| Compound | Symmetry | Case | Theory | Remark | Result | experiment |
|---|---|---|---|---|---|---|
| tetragonal PdHg2 | P4/mmm, #123 | - | r2SCAN meta-GGA | - | volume per atom 22.3 A^3/atom | - |
| KLi3(NO3)4 | R32 | - | r2SCAN, of the electrons alone, at long wavelengths | - | optical refractive index 1.547; Δn 0.219 | - |
| trigonal Tl2GeF6 | P-3m1, #164 | - | r2SCAN+rVV10 | - | ΔHf -2.49 eV/atom | - |
| orthorhombic Na2FeO3 | Cmc21, #36 | - | r2SCAN meta-GGA | - | ΔHf -1.62 eV/atom | - |
| tetragonal Lu2Pd2Pb | P4/mbm, #127 | - | DFT (PBE) | - | ρ 11.67 g/cc; energy relative to competing phases -39 meV atom⁻¹; cohesion energy 4.54 eV/atom; N(EF) 0.53 per eV per atom | - |
| KMgVO4 | Pnma | - | r2SCAN meta-GGA | - | total magnetic moment per atom 0.00 μ_B/atom | - |
| tetragonal KGa2F7 | I4/mmm, #139 | - | r2SCAN meta-GGA | - | ΔHf -2.83 eV/atom | - |
| thiogallate-type CdAl2S4 | - | - | r2SCAN+rVV10 | - | ρ 3.13 g/cc; energy relative to competing phases -29 meV atom⁻¹; cohesion energy 4.17 eV/atom | density 3.06 g/cm³ (thiogallate) |
| tetragonal Na5Li4Cu14 | P4/mmm, #123 | element: Na | a learned potential, harmonic, on a structure that the potential relaxed and DFT didn't | - | wavenumber of the lowest-lying q = 0 optical phonon computed with an ML potential (negative for an unstable mode) 7 cm-1; highest Γ-point phonon frequency without LO-TO splitting (machine-learning potential) 449 cm-1; phonon ω_min over cell-doubling q (ML potential, < 0 if imaginary) -4 cm-1; highest phonon wavenumber calculated with a machine-learning force field 449 cm-1 | - |
| orthorhombic CsBeCl3 | Amm2, #38 | - | a switching path (energies and Berry phases in r2SCAN+rVV10) | - | ideal switching field 153.0 MV/cm | - |
| tetragonal MgSc2Ga2 | P4/mbm, #127 | (100) face, 3.6 Å film | DFT-LDA | doubtful: it includes the strain energy of another functional's geometry | E_surf 1.55 J m⁻² | - |
| orthorhombic WCo5P3 | Amm2, #38 | - | a learned potential, harmonic, on a structure that the potential relaxed and DFT didn't | - | wavenumber of the lowest-lying q = 0 optical phonon computed with an ML potential (negative for an unstable mode) 107 cm-1; highest Γ-point phonon frequency without LO-TO splitting (machine-learning potential) 494 cm-1; phonon ω_min over cell-doubling q (ML potential, < 0 if imaginary) 62 cm-1; MLIP minimum phonon frequency ω_min (negative if imaginary, otherwise 0) 0 cm-1; highest phonon wavenumber calculated with a machine-learning force field 494 cm-1; average phonon frequency from a machine-learning interatomic potential 246 cm-1 | - |
| tetragonal EuSnP | P4/nmm, #129 | - | r2SCAN meta-GGA | - | maximum atomic magnetic moment μ_max 6.68 μ_B; volume magnetization μ0M 0.98 T; magnitude of the spin polarization at the Fermi level 71 %; lowest energy among non-FM spin configurations, referenced to FM 5 meV per magnetic atom | - |
| rhombohedral NaN3 | R-3m, #166 | +0.8% biaxial strain in the (0001) plane | r2SCAN meta-GGA | - | a-axis lattice constant 3.616 angstrom; c 15.22 angstrom; ρ 1.879 g/cc; average nearest-neighbour interatomic distance 1.507 angstrom; shortest Na nearest-neighbour distance 2.490 angstrom; maximum first-shell bond length around sodium 2.490 angstrom | unstrained NaN3 (R-3m): density 1.8 g/cm³; unstrained NaN3 (β, R-3m): a = 3.646, c = 15.223 Å (single crystal, X-ray diffraction) |
| tetragonal CaNi2As2 | I4/mmm, #139 | - | DFT (PBEsol) | - | density of states within about 0.2 eV of the Fermi energy 0.485 states/eV per atom; G_Hill 44.78 GPa; aggregate Young's modulus Y (VRH) 116.8 GPa; second-order elastic constant C11 184.8 GPa; second-order elastic constant C12 38.35 GPa; second-order elastic constant C13 72.40 GPa | - |
| tetragonal BaAuSn3 | I4mm, #107 | - | r2SCAN meta-GGA | - | ΔHf -0.56 eV/atom | - |
| Be4Si2O7F2 | Imm2 | - | DFT (PBE) | - | ρ 2.37 g/cc; energy relative to competing phases 21 meV atom⁻¹; cohesion energy 6.06 eV/atom | - |
| orthorhombic MgPdIn | Pnma, #62 | - | r2SCAN meta-GGA | - | width of the spectral range with hyperbolic behavior 0.00 eV; C* value in CIELAB colour space 3; perceptual lightness L* 83; redness (a*) -1; CIELAB b* 3; minimum plasma energy over polarizations 5.43 eV | - |
| RbBrClF | P21/m | - | r2SCAN+rVV10 | - | ρ 3.63 g/cc; energy relative to competing phases 5 meV atom⁻¹; cohesion energy 2.71 eV/atom | - |
| scheelite-type BaMoO4 | I41/a, #88 | at 12 GPa | r2SCAN meta-GGA | - | conduction-band effective mass 1.96 m_e | - |
| tetragonal Cs2Sr9S9 | I4/mmm, #139 | - | r2SCAN meta-GGA | - | ΔHf -2.16 eV/atom | - |
| monoclinic Y2Br3 | C2/m, #12 | - | r2SCAN+rVV10 | - | ε(0) 9.9 | - |
| NaHg2InO4 | P-3m1 | - | r2SCAN meta-GGA | - | total magnetic moment per atom 0.00 μ_B/atom | - |
| Cs2AgInCl6 double perovskite | - | - | DFT (PBEsol) | - | theoretical energy band gap 0.79 eV | - |
| RbGdO2 | R-3m | - | HSE06 hybrid DFT | - | ΔHf -2.67 eV/atom | - |
| Nb4B7 | P-6m2 | - | r2SCAN meta-GGA | - | volume per atom 9.9 A^3/atom | - |
| wurtzite BN | - | +3% uniaxial strain along [0001] | DFT (PBEsol) | - | ε(0) 7.0 | unstrained BN (phase not stated): static permittivity 7.1 |
| skutterudite CoAs3 | - | - | r2SCAN meta-GGA | - | ρ 6.83 g/cc; energy relative to competing phases -77 meV atom⁻¹; cohesion energy 3.62 eV/atom | density 6.73 g/cm³ (skutterudite) |
| Na2MgGeS4 | Pc | - | DD-RSH-CAM with spin-orbit coupling | - | theoretical energy band gap 4.67 eV | - |
| Ca3Cu2O4Br2 | I4/mmm | - | DFT (PBE) | - | total magnetic moment per atom 0.00 μ_B/atom | - |
| Zr2TaC3 | P-3m1 | - | r2SCAN meta-GGA | - | ΔHf -0.99 eV/atom | - |
| cubic Ni2AgGe | Fm-3m, #225 | - | PET-OMat-S (machine-learned potential) | - | volume per atom 13.3 A^3/atom | - |